Within r²SCAN, ZrAgAu$_2$ in #59 is found to have a formation energy relative to the convex hull of 37 meV/atom, a cohesive energy per atom of 4.29 eV atom⁻¹, a N(E$_F$) of 0.51 per eV per atom, a bare Sommerfeld coefficient of 4.80 mJ/(mol K²), a volumetric mass density of 13.46 g/cc and an E$_{form}$ (SOC) of -0.464 eV atom⁻¹.

Within r²SCAN, Ca$_3$Ni$_2$P$_3$ in #63 is found to have a formation energy relative to the convex hull of 63 meV/atom, a cohesive energy per atom of 4.25 eV atom⁻¹, a N(E$_F$) of 0.29 per eV per atom, a bare Sommerfeld coefficient of 5.52 mJ/(mol K²) and a volumetric mass density of 3.71 g/cc.

Within r²SCAN, Ti4Ta2NbMo2 in P-1 is found to have a formation energy relative to the convex hull of 44 meV/atom, a cohesive energy per atom of 5.86 eV atom⁻¹, a N(E$_F$) of 1.15 per eV per atom, a bare Sommerfeld coefficient of 24.30 mJ/(mol K²), a volumetric mass density of 9.14 g/cc and an E$_{form}$ (SOC) of -0.048 eV atom⁻¹.

La$_2$Rh$_3$PdAs$_4$ in #115 was studied in r²SCAN, where its formation energy relative to the convex hull equals 18 meV/atom, its cohesive energy per atom equals 5.03 eV atom⁻¹, its N(E$_F$) equals 0.55 per eV per atom, its bare Sommerfeld coefficient equals 13.0 mJ/(mol K²) and its volumetric mass density equals 8.73 g/cc.

Within r²SCAN, Sr$_2$ZrPd$_3$As$_4$ in #115 is found to have a formation energy relative to the convex hull of 70 meV/atom, a cohesive energy per atom of 4.26 eV atom⁻¹, a N(E$_F$) of 0.35 per eV per atom, a bare Sommerfeld coefficient of 8.1 mJ/(mol K²) and a volumetric mass density of 6.99 g/cc.

HfNi$_6$Sn in #123 was studied in r²SCAN, where its formation energy relative to the convex hull equals 8 meV/atom, its cohesive energy per atom equals 5.00 eV atom⁻¹, its N(E$_F$) equals 0.24 per eV per atom, its bare Sommerfeld coefficient equals 4.48 mJ/(mol K²), its volumetric mass density equals 10.73 g/cc and its E$_{form}$ (SOC) equals -0.312 eV atom⁻¹.

GdNi3 in R-3m was studied in r²SCAN, where its formation energy relative to the convex hull equals 0.0 meV/atom, its cohesive energy per atom equals 4.82 eV atom⁻¹, its N(E$_F$) equals 0.73 per eV per atom, its bare Sommerfeld coefficient equals 6.84 mJ/(mol K²) and its volumetric mass density equals 9.70 g/cc.

Within r2SCAN+rVV10, Tl$_2$Ag$_2$Se$_3$S in #5 is found to have a formation energy relative to the convex hull of 29 meV/atom, a cohesive energy per atom of 2.99 eV atom⁻¹, a N(E$_F$) of 0.006 per eV per atom, a bare Sommerfeld coefficient of 0.104 mJ/(mol K²), a volumetric mass density of 6.72 g/cc and an E$_{form}$ (SOC) of -0.205 eV atom⁻¹.

BaMg$_2$Zn$_2$ in #139 was studied in r²SCAN, where its formation energy relative to the convex hull equals 23 meV/atom, its cohesive energy per atom equals 1.83 eV atom⁻¹, its N(E$_F$) equals 0.69 per eV per atom, its bare Sommerfeld coefficient equals 8.10 mJ/(mol K²) and its volumetric mass density equals 4.04 g/cc.

Li4MgCdSn2 in P-4m2 was studied in r²SCAN, where its formation energy relative to the convex hull equals 2 meV/atom, its cohesive energy per atom equals 2.33 eV atom⁻¹, its N(E$_F$) equals 0.018 per eV per atom, its bare Sommerfeld coefficient equals 0.32 mJ/(mol K²), its volumetric mass density equals 4.30 g/cc and its E$_{form}$ (SOC) equals -0.380 eV atom⁻¹.

Y$_2$Cu$_2$Al in #71 was studied in r²SCAN, where its formation energy relative to the convex hull equals 11 meV/atom, its cohesive energy per atom equals 4.30 eV atom⁻¹, its N(E$_F$) equals 0.69 per eV per atom, its bare Sommerfeld coefficient equals 8.15 mJ/(mol K²) and its volumetric mass density equals 5.52 g/cc.

Within r²SCAN, Ni$_6$GaSn in #123 is found to have a formation energy relative to the convex hull of 9 meV/atom, a cohesive energy per atom of 4.45 eV atom⁻¹, a N(E$_F$) of 0.42 per eV per atom, a bare Sommerfeld coefficient of 7.92 mJ/(mol K²), a volumetric mass density of 9.49 g/cc and an E$_{form}$ (SOC) of -0.197 eV atom⁻¹.

Within r²SCAN, Ti$_2$Rh$_3$Ir$_3$ in #6 is found to have a formation energy relative to the convex hull of 37 meV/atom, a cohesive energy per atom of 6.58 eV atom⁻¹, a N(E$_F$) of 0.69 per eV per atom, a bare Sommerfeld coefficient of 12.96 mJ/(mol K²), a volumetric mass density of 14.38 g/cc and an E$_{form}$ (SOC) of -0.694 eV atom⁻¹.

Within r²SCAN, Sc$_5$Mg$_6$Zr in #65 is found to have a formation energy relative to the convex hull of 27 meV/atom, a cohesive energy per atom of 3.03 eV atom⁻¹, a N(E$_F$) of 0.88 per eV per atom, a bare Sommerfeld coefficient of 25.0 mJ/(mol K²) and a volumetric mass density of 2.77 g/cc.

Within r²SCAN, BaAg$_2$In$_9$ in #191 is found to have a formation energy relative to the convex hull of 117 meV/atom, a cohesive energy per atom of 2.58 eV atom⁻¹, a N(E$_F$) of 0.48 per eV per atom, a bare Sommerfeld coefficient of 13.6 mJ/(mol K²) and a volumetric mass density of 7.04 g/cc.

Zr$_2$Co$_2$In in #127 was studied in r²SCAN, where its formation energy relative to the convex hull equals 1 meV/atom, its cohesive energy per atom equals 4.99 eV atom⁻¹, its N(E$_F$) equals 0.74 per eV per atom, its bare Sommerfeld coefficient equals 8.70 mJ/(mol K²) and its volumetric mass density equals 7.91 g/cc.

Within r²SCAN, Pt$_4$Cu$_3$Ga$_2$ in #12 is found to have a formation energy relative to the convex hull of 47 meV/atom, a cohesive energy per atom of 4.87 eV atom⁻¹, a N(E$_F$) of 0.24 per eV per atom, a bare Sommerfeld coefficient of 5.13 mJ/(mol K²), a volumetric mass density of 14.91 g/cc and an E$_{form}$ (SOC) of -0.395 eV atom⁻¹.

Within r²SCAN, Li(O$_2$)$_4$ in #166 is found to have a formation energy relative to the convex hull of 56 meV/atom, a cohesive energy per atom of 3.01 eV atom⁻¹, a N(E$_F$) of 0.03 per eV per atom, a bare Sommerfeld coefficient of 0.63 mJ/(mol K²) and a volumetric mass density of 2.05 g/cc.

Within r²SCAN, PbAlTeO$_6$ in #163 is found to have a formation energy relative to the convex hull of 43 meV/atom, a cohesive energy per atom of 4.57 eV atom⁻¹, a N(E$_F$) of 0.24 per eV per atom, a bare Sommerfeld coefficient of 5.04 mJ/(mol K²), a volumetric mass density of 6.83 g/cc and an E$_{form}$ (SOC) of -1.667 eV atom⁻¹.

ZrCoCuSi2 in I-4m2 was studied in r²SCAN, where its formation energy relative to the convex hull equals 21 meV/atom, its cohesive energy per atom equals 5.33 eV atom⁻¹, its N(E$_F$) equals 0.29 per eV per atom, its bare Sommerfeld coefficient equals 3.35 mJ/(mol K²) and its volumetric mass density equals 6.48 g/cc.

Ca$_3$NbO$_6$ in #148 was studied in r²SCAN, where its formation energy relative to the convex hull equals 99 meV/atom, its cohesive energy per atom equals 5.95 eV atom⁻¹, its N(E$_F$) equals 0.75 per eV per atom, its bare Sommerfeld coefficient equals 17.6 mJ/(mol K²) and its volumetric mass density equals 3.58 g/cc.

Within r2SCAN+rVV10, TaSe$_5$ in #63 is found to have a formation energy relative to the convex hull of 74 meV/atom, a cohesive energy per atom of 4.08 eV atom⁻¹, a N(E$_F$) of 0.24 per eV per atom, a bare Sommerfeld coefficient of 3.42 mJ/(mol K²), a volumetric mass density of 6.42 g/cc and an E$_{form}$ (SOC) of -0.431 eV atom⁻¹.

Ni$_{15}$GeSi$_4$ in #123 was studied in r²SCAN, where its formation energy relative to the convex hull equals 1 meV/atom, its cohesive energy per atom equals 5.02 eV atom⁻¹, its N(E$_F$) equals 0.48 per eV per atom, its bare Sommerfeld coefficient equals 22.4 mJ/(mol K²) and its volumetric mass density equals 8.41 g/cc.

Within r²SCAN, Ti$_3$RhN in #221 is found to have a formation energy relative to the convex hull of 79 meV/atom, a cohesive energy per atom of 5.98 eV atom⁻¹, a N(E$_F$) of 0.66 per eV per atom, a bare Sommerfeld coefficient of 7.75 mJ/(mol K²) and a volumetric mass density of 6.41 g/cc.